Compound & Space group & System & Functional & Remark & Donor level below the CBM (DD-RSH-CAM) [eV] & DD-RSH-CAM energy separation between the deepest defect level and the nearer of the VBM and CBM [eV] \\
\hline
orthorhombic BrHoSe & No. 59 & substitutional Cl impurity at the Se site (ClSe) & a hydrogen-like model (on r2SCAN+rVV10's band mass) & a hydrogen-like estimate; 4f levels left out & 0.08 & 0.08 \\